According to DFT-r2SCAN, Sc2Zn5Ga (Cmcm) has a field gradient Vzz (Ga) of 0.76 ×10²¹ V/m², a field gradient's asymmetry (Ga) of 0.23, a quadrupole coupling size (Ga) of 3.15 MHz and a highest NQR line (Ga) of 1.59 MHz.
According to r2SCAN+rVV10, Cs2NaAlSb2 (Ibam) has a field gradient Vzz (Cs) of -3.97 ×10²¹ V/m², a field gradient's asymmetry (Cs) of 0.04, a quadrupole coupling size (Cs) of 0.329 MHz, a highest NQR line (Cs) of 0.071 MHz, a field gradient Vzz (Na) of 0.97 ×10²¹ V/m² and a field gradient's asymmetry (Na) of 0.17.
At the DFT-r2SCAN level, Ta3V3Sn2 (R32) shows a field gradient Vzz (Ta) of -4.64 ×10²¹ V/m², a field gradient's asymmetry (Ta) of 0.34, a quadrupole coupling size (Ta) of 356 MHz, a highest NQR line (Ta) of 75.3 MHz, a field gradient Vzz (V) of -3.03 ×10²¹ V/m² and a field gradient's asymmetry (V) of 0.29.
At the DFT-r2SCAN level, Sc3AlC3 (Pnma) shows a field gradient Vzz (Al) of 2.63 ×10²¹ V/m², a field gradient's asymmetry (Al) of 0.20, a quadrupole coupling size (Al) of 9.34 MHz and a highest NQR line (Al) of 2.78 MHz.
According to r2SCAN+U+rVV10, V2IBr5 (P1) has a field gradient Vzz (I) of -31.3 ×10²¹ V/m², a field gradient's asymmetry (I) of 0.57, a quadrupole coupling size (I) of 520 MHz and a highest NQR line (I) of 148 MHz.
According to DFT-r2SCAN, Sr4Ti3Nb2O15 (R-3m) has a field gradient Vzz (Nb) of -2.53 ×10²¹ V/m², a field gradient's asymmetry (Nb) of 0.00, a quadrupole coupling size (Nb) of 19.5 MHz and a highest NQR line (Nb) of 3.26 MHz.
According to DFT-r2SCAN, Ta3CoAl2N (Fd-3m) has a field gradient Vzz (Ta) of -9.82 ×10²¹ V/m², a field gradient's asymmetry (Ta) of 0.99, a quadrupole coupling size (Ta) of 753 MHz, a highest NQR line (Ta) of 144 MHz, a field gradient Vzz (Co) of -4.65 ×10²¹ V/m² and a field gradient's asymmetry (Co) of 0.03.
At the DFT-r2SCAN level, Ca5Ni2 (C2/c) shows a field gradient Vzz (Ni) of -1.94 ×10²¹ V/m², a field gradient's asymmetry (Ni) of 0.73, a quadrupole coupling size (Ni) of 7.59 MHz and a highest NQR line (Ni) of 4.12 MHz.
At the r2SCAN+rVV10 level, Sr2AgUS5 (Cmc21) shows a field gradient Vzz (Ag) of 12.0 ×10²¹ V/m² and a field gradient's asymmetry (Ag) of 0.89.
At the r2SCAN+rVV10 level, Zn2SiTe4 (P-42m) shows a field gradient Vzz (Zn) of 2.01 ×10²¹ V/m², a field gradient's asymmetry (Zn) of 0.60, a quadrupole coupling size (Zn) of 5.94 MHz, a highest NQR line (Zn) of 1.68 MHz, a field gradient Vzz (Si) of -0.69 ×10²¹ V/m² and a field gradient's asymmetry (Si) of 0.00.
According to DFT-r2SCAN, KTa(AsO4)2 (C2/m) has a field gradient Vzz (K) of -1.86 ×10²¹ V/m², a field gradient's asymmetry (K) of 0.19, a quadrupole coupling size (K) of 2.71 MHz, a highest NQR line (K) of 1.36 MHz, a field gradient Vzz (Ta) of -9.13 ×10²¹ V/m² and a field gradient's asymmetry (Ta) of 0.80.
At the DFT-r2SCAN level, BaPd2Zn5 (Immm) shows a field gradient Vzz (Ba) of 4.77 ×10²¹ V/m², a field gradient's asymmetry (Ba) of 0.72, a quadrupole coupling size (Ba) of 27.2 MHz, a highest NQR line (Ba) of 14.7 MHz, a field gradient Vzz (Pd) of 2.03 ×10²¹ V/m² and a field gradient's asymmetry (Pd) of 0.60.
According to DFT-r2SCAN, BaAgInSn2 (I4mm) has a field gradient Vzz (Ba) of 2.31 ×10²¹ V/m², a field gradient's asymmetry (Ba) of 0.00, a quadrupole coupling size (Ba) of 13.2 MHz, a highest NQR line (Ba) of 6.60 MHz, a field gradient Vzz (Ag) of -2.53 ×10²¹ V/m² and a field gradient's asymmetry (Ag) of 0.00.
At the DFT-r2SCAN level, Pd2Pt4Au (C2/m) shows a field gradient Vzz (Pd) of 1.23 ×10²¹ V/m², a quadrupole coupling size (Pd) of 19.6 MHz and a highest NQR line (Pd) of 5.84 MHz.
According to DFT-r2SCAN, La3Rh2Zn2Si4 (Immm) has a field gradient Vzz (Rh) of -5.55 ×10²¹ V/m², a field gradient's asymmetry (Rh) of 0.01, a field gradient Vzz (Zn) of 3.54 ×10²¹ V/m², a field gradient's asymmetry (Zn) of 0.01, a quadrupole coupling size (Zn) of 10.4 MHz and a highest NQR line (Zn) of 3.13 MHz.
According to DFT-r2SCAN, Sr2La2MgRu3O12 (P21/c) has a field gradient Vzz (Sr) of -4.05 ×10²¹ V/m², a field gradient's asymmetry (Sr) of 0.70, a quadrupole coupling size (Sr) of 29.9 MHz, a highest NQR line (Sr) of 4.78 MHz, a field gradient Vzz (La) of 11.9 ×10²¹ V/m² and a field gradient's asymmetry (La) of 0.77.
According to DFT-r2SCAN, CdAu2F8 (P4/mcc) has a field gradient Vzz (Cd) of 2.17 ×10²¹ V/m², a field gradient's asymmetry (Cd) of 0.00, a field gradient Vzz (F) of 22.1 ×10²¹ V/m² and a field gradient's asymmetry (F) of 0.17.
According to r2SCAN+U, CuPdGaO4 (Imma) has a field gradient Vzz (Cu) of -1.34 ×10²¹ V/m², a field gradient's asymmetry (Cu) of 0.29, a quadrupole coupling size (Cu) of 7.12 MHz, a highest NQR line (Cu) of 3.61 MHz, a field gradient Vzz (Ga) of -3.33 ×10²¹ V/m² and a field gradient's asymmetry (Ga) of 0.85.
According to DFT-r2SCAN, Ba2LuBiO6 (R-3) has a field gradient Vzz (O) of 8.35 ×10²¹ V/m², a field gradient's asymmetry (O) of 0.05, a quadrupole coupling size (O) of 5.17 MHz and a highest NQR line (O) of 1.55 MHz.
At the DFT-r2SCAN level, Ca4NiZn (C2/c) shows a field gradient Vzz (Ni) of -0.90 ×10²¹ V/m², a field gradient's asymmetry (Ni) of 0.85, a quadrupole coupling size (Ni) of 3.52 MHz, a highest NQR line (Ni) of 1.96 MHz, a field gradient Vzz (Zn) of -1.04 ×10²¹ V/m² and a field gradient's asymmetry (Zn) of 0.75.
According to r2SCAN+U, K2TlMoF6 (P21/c) has a field gradient Vzz (K) of 1.60 ×10²¹ V/m², a field gradient's asymmetry (K) of 0.99, a quadrupole coupling size (K) of 2.33 MHz, a highest NQR line (K) of 1.34 MHz, a field gradient Vzz (Tl) of -6.93 ×10²¹ V/m² and a field gradient's asymmetry (Tl) of 0.34.
At the DFT-r2SCAN level, La4CuN2 (Cmcm) shows a field gradient Vzz (Cu) of 5.81 ×10²¹ V/m², a field gradient's asymmetry (Cu) of 0.80, a quadrupole coupling size (Cu) of 30.9 MHz, a highest NQR line (Cu) of 17.0 MHz, a field gradient Vzz (N) of 1.17 ×10²¹ V/m² and a field gradient's asymmetry (N) of 0.22.
At the DFT-r2SCAN level, Pt12In3Ga (P4/mmm) shows a field gradient Vzz (Ga) of -0.78 ×10²¹ V/m², a field gradient's asymmetry (Ga) of 0.00, a quadrupole coupling size (Ga) of 3.21 MHz and a highest NQR line (Ga) of 1.61 MHz.
At the DFT-r2SCAN level, CrCo2Ni6 (Fmmm) shows a field gradient Vzz (Cr) of 0.46 ×10²¹ V/m², a field gradient's asymmetry (Cr) of 0.83, a quadrupole coupling size (Cr) of 1.67 MHz, a highest NQR line (Cr) of 0.926 MHz, a field gradient Vzz (Co) of -1.77 ×10²¹ V/m² and a field gradient's asymmetry (Co) of 0.25.